Calculated properties

Y3Pt4Ge6 [P21/m], (014) surface by DFT (r2SCAN) (remark: on (014), next to Pt and Y) → r2SCAN activation energy for dissociation of adsorbed H2 0.09 eV, transition-state energy ETS for dissociative adsorption of H2 (r²SCAN) -0.13 eV
ZnCu4Ni (0001) surface [No. 174] by DFT (r2SCAN) (remark: on the NiCuZn side of (0001), nearest to Ni) → r2SCAN activation energy for dissociation of adsorbed H2 0.11 eV, transition-state energy ETS for dissociative adsorption of H2 (r²SCAN) -0.29 eV, energy of dissociatively adsorbed H2 with adjacent fragments, using the r²SCAN functional -0.74 eV